Ti2AgC (P63/mmc, hexagonal) by r²SCAN -> volume of the conventional unit cell (Z = 2) 112.9 Å³
NiIn2 (Fm-3m) by MACE-MPA-0 (machine-learned potential) -> unit cell volume 243.5 Å³, number of atoms in the cell 12
Al2In3GaN2As4 (Cm, monoclinic) by r²SCAN -> volume of the unit cell 499.2 Å³, number of formula units Z 2
B2 ruthenium aluminide (Pm-3m, cubic) by RPBE -> unit cell volume 27.52 Å³, number of atoms in the cell 2
LuCdAl (P-3m1, trigonal) by r²SCAN -> cell volume 130.3 Å³, number of atoms in the cell 6, volume per atom 21.71 Å³
TaVSn2 (I4mm) by LDA -> volume of the conventional unit cell (Z = 2) 159.4 Å³, volume per atom 19.93 Å³
CaNb2S6 (Pbcn, orthorhombic) by r²SCAN -> cell volume (Z = 4) 796.3 Å³
LuCCl (C2/m, monoclinic) by r2SCAN+rVV10 -> cell volume V (Z = 4) 220.1 Å³